Simulation summary

* Lu₂PbTe₄ (P2/m), temperature: 600, carriers: electrons, doping: 19: r²SCAN mobility of electrons at 600 K by AMSET along the second-best axis 18 cm²/(V s), share of polar phonons in the pure crystal's scattering of electrons at 600 K 97 %, rate at which polar phonons scatter electrons in the pure crystal at 600 K 221.3 per ps, mobility with 10¹⁹ electrons per cm³ at 600 K by AMSET 18 cm²/(V s), conductivity with 10¹⁹ electrons per cm³ at 600 K by AMSET 29 S/cm, peak power factor with electrons at 600 K by AMSET along the best axis 18.0 μW/(cm K²)